First-principles data

crystal & space group & system & lab value & theory & remark & result \\
\hline
α-W (110) contact on As$_{2}$S$_{3}$ (010) & - & - & - & r2SCAN+rVV10 with HSE06 band edges & this method failed a lab check: a barrier's change between two metals on one substrate & electron Schottky barrier 1.74 eV; hole Schottky barrier 0.964 eV \\
AlRu$_{2}$Zr & P4/mmm & - & - & DFT-r2SCAN & - & n(Ru 4d) per atom summed over filled states 7.5; occupied Ru 4d band center relative to the Fermi level -2.13 eV; n(Zr 4d) per atom summed over filled states 2.9; occupied Zr 4d band center relative to the Fermi level -2.81 eV; n(Al 3p) per atom summed over filled states 2.1; occupied Al 3p band center relative to the Fermi level -3.01 eV \\
H$_{2}$Na$_{3}$O$_{6}$Os & P2$_{1}$/m & - & - & DFT-r2SCAN & - & compression modulus 43 GPa \\
AuSeSrTe$_{2}$Y & Cmcm & - & - & r2SCAN+rVV10 & - & n(Y 4d) per atom summed over filled states 1.9; n(Au 5d) per atom summed over filled states 9.7; centre of gravity of the occupied Au 5d states with respect to the top of the valence band -4.26 eV; n(Te 5s) per atom summed over filled states 1.8; centre of gravity of the occupied Te 5s states with respect to the top of the valence band -11.18 eV; n(Te 5p) per atom summed over filled states 4.8 \\
monoclinic Ga$_{2}$S$_{3}$ & Cc & - & formation enthalpy -516.3 kJ/mol (298 K) & r2SCAN+rVV10 & - & formation energy -0.82 eV/atom \\
rock-salt SrO & Fm-3m & N on O's site & - & r2SCAN, against HSE06's band edges & - & E$_{C}$ − E$_{D}$ 3.59 eV; E$_{A}$ − E$_{V}$ 2.58 eV; deepest-level depth for N 2.22 eV \\
Cu$_{6}$LuO$_{8}$ & Fm$\bar{3}$m & - & - & DFT-r2SCAN & - & plasma frequency ω$_{p}$ 0.93 eV; rms Fermi velocity ⟨v_F²⟩^(1/2) 2.20 ×10⁵ m/s; ρ$_{0λ}$ product 135 ×10⁻¹⁶ Ω m²; transport spin polarization P$_{t}$ -48 % \\
AuCa$_{2}$Rh$_{3}$ & R$\bar{3}$m & - & - & r2SCAN, from the Fermi surface & - & ⟨ω$_{p}$⟩ 3.31 eV \\